Compound & Space group & Theory & Result \\
\hline
PbSb2Te4 & R-3m & rev-vdW-DF2 & cell volume (hexagonal axes, 21 atoms) 697.8 Å³ \\
Cu$_{2}$HgSiS$_{4}$ & Pmn2$_{1}$, #31 & DFT-HSE06 & cell volume (16 atoms) 312.6 Å³ \\
1T-CrTe2 & P-3m1 & rVV10 & cell volume (Z = 1) 80.00 Å³ \\
RbIF2 & C2/m & r²SCAN+rVV10 & cell volume 199.9 Å³; number of formula units Z 2; volume per atom 24.99 Å³ \\
SnSe & P63mc & DFT-r2SCAN & cell volume (Z = 2) 137.1 Å³; volume per atom 34.27 Å³ \\
Li$_{3}$NbS$_{4}$ & P$\bar{4}$3m, #215 & DFT-r2SCAN & cell volume (Z = 1) 223.3 Å³; volume per atom 27.91 Å³ \\
Zn$_{4}$GeO$_{6}$ & R3, #146 & DFT-HSE06 & cell volume (hexagonal axes, 33 atoms) 430.7 Å³ \\
PdCuBiO & P4/nmm, #129 & MACE-MPA-0 (machine-learned potential) & cell volume (Z = 2) 157.2 Å³ \\